Calculated properties

## Ca2IrCuAl4 (Amm2, No. 38)
r2SCAN meta-GGA results
mean Bader charge (Ca): 1.36 e
mean Bader charge (Ir): -4.24 e
mean Bader charge (Cu): -2.51 e
mean Bader charge (Al): 1.01 e

## RbPtF6 (P-1, No. 2)
r2SCAN meta-GGA results
mean Bader charge (Rb): 0.94 e
mean Bader charge (Pt): 2.31 e
mean Bader charge (F): -0.54 e

## Zr (P63/mmc, No. 194)
r2SCAN meta-GGA results
mean Bader charge (Zr): 0.00 e

## Ta6NiRu5 (Immm, No. 71)
r2SCAN meta-GGA results
mean Bader charge (Ta): 1.14 e
mean Bader charge (Ni): -0.69 e
mean Bader charge (Ru): -1.23 e